According to r²SCAN, a neutral iron vacancy (V_Fe) in Ni4FeTi5 [P4/mmm] (in the iron-rich limit) (remark: Another defect let the crystal relax to a form that is 6 meV per atom lower, so the crystal may be unstable, though in a metal so small a gain may come from the sampling of k-points) has a formation energy before geometry optimization of 1.49 eV and a ΔM_tot of 1.6 μB. At the r²SCAN level, Pd8YP2 [C2/m] shows a ρλ along the worst axis of 22.2 ×10⁻¹⁶ Ω m². According to r²SCAN with HSE06 band edges, a nitrogen dopant on an oxygen site (N_O) in alpha-cristobalite germanium dioxide [P41212] has an emission FWHM at 300 K for hole capture in charge state -1 of 0.69 eV. At the HSE06 level, Rh7Zn [Fm-3m] shows a lowest zone-centre optic mode frequency (negative when imaginary) of 118.0 cm-1.